Q: What does DFT (r2SCAN) give for Y<sub>2</sub>Pd<sub>9</sub>Zn in P4/mmm, #123?
A: The E<sub>hull</sub> is 27 meV atom⁻¹, the cohesive energy per atom is 4.57 eV per atom, the density of states at the Fermi energy is 0.76 per eV per atom, the Sommerfeld constant without mass enhancement is 21.6 mJ/(mol K²) and the mass density is 10.18 g/cc.

Q: What does DFT (r2SCAN) give for Y2NbRu5Si2 in P4/mbm?
A: The E<sub>hull</sub> is 0.0 meV atom⁻¹, the cohesive energy per atom is 6.25 eV per atom, the density of states at the Fermi energy is 0.28 per eV per atom, the Sommerfeld constant without mass enhancement is 6.7 mJ/(mol K²) and the mass density is 8.55 g/cc.